DFT results

According to r2SCAN with HSE06's shift, amorphous Te72As22Ge6 (remark: a learned potential made the glass) has a refractive index at a wavelength of 1550 nm of 4.443.

According to r2SCAN with HSE06's shift, amorphous S51Ge39Si10 (remark: a learned potential made the glass) has a refractive index at a wavelength of 1550 nm of 2.957.